First-principles data

alacranite (As₈S₉), Li interstitial defect (Liᵢ) by the study of a defect in DD-RSH-CAM (with r2SCAN+rVV10's lattice and size correction) => donor ionisation energy EC − ED calculated with DD-RSH-CAM 0.53 eV, DD-RSH-CAM acceptor ionisation energy of the defect, measured from the valence band edge 2.56 eV, DD-RSH-CAM depth of the defect's deepest level from the nearer band edge 0.53 eV